DFT results

DFT (r2SCAN) predicts that the vacancy-oxygen pair (V_F–O_F) in α-CaF2 has a lowest energy found at a separation of 3.85 Å relative to the nearest-neighbor pair (charge state 0) of 0.18 eV and a lowest energy found at a separation of 4.71 Å relative to the nearest-neighbor pair (charge state 0) of 0.17 eV.
DFT (r2SCAN) predicts that Sn on Ga's site next to Zn on Ga's site in wurtzite GaN (space group P63mc) has a lowest energy found at a separation of 4.5 Å relative to the nearest-neighbor pair (charge state 0) of 0.14 eV.